Calculated properties

1. Mn2Co21B6 (manganese cobalt boride) (Fm-3m): r²SCAN+DMFT at 600 K with a fixed double counting, paramagnetic charge gap of the paramagnetic DMFT solution 0.0 eV, largest instantaneous local magnetic moment along one axis from DMFT 3.53 Bohr magnetons, DMFT long-time local moment along one axis in the paramagnetic state, maximum over sites 3.29 Bohr magnetons
2. Tutton salt K2Ni(SO4)2·6H2O: r²SCAN+U ΔE_hull 0.0 meV per atom, crystallographic density Dx 2.27 g/cm3